Calculated properties

Q: What does HSE give for AuTe2S (space group Cm, No. 8)?
A: The conventional cell volume (Z = 2) is 222.2 Å³ and the volume per atom is 27.77 Å³.

Task: estimate the r²SCAN result for Ho5Ir3 (space group P6_3/mcm, No. 193).
Answer: conventional cell volume 361.4 Å³, number of formula units Z 2 and volume per atom 22.59 Å³

Q: What does optB86b-vdW give for PdZn3 (space group P63/mmc)?
A: The conventional cell volume is 112.7 Å³, the number of formula units Z is 2 and the volume per atom is 14.09 Å³.

Q: What does GGA-PBEsol give for MgZnTe2 (space group R3m, No. 160)?
A: The conventional cell volume (hexagonal axes) is 367.5 Å³ and the number of formula units Z is 3.

Q: What does r²SCAN give for Zn3MoO6 (space group P31m)?
A: The conventional cell volume is 126.5 Å³, the number of atoms in the cell is 10 and the volume per atom is 12.65 Å³.

Q: What does r²SCAN give for RbBi2F7 (space group Cmcm, No. 63)?
A: The conventional cell volume (Z = 4) is 713.6 Å³.

Task: estimate the MACE-MPA-0 (machine-learned potential) result for ScInSSe (space group R3m, No. 160).
Answer: conventional cell volume (hexagonal axes) 294.8 Å³, number of formula units Z 3 and volume per atom 24.57 Å³

Task: estimate the r²SCAN+rVV10 result for As2TeSe2 (space group C2/m, No. 12).
Answer: conventional cell volume (Z = 4) 521.4 Å³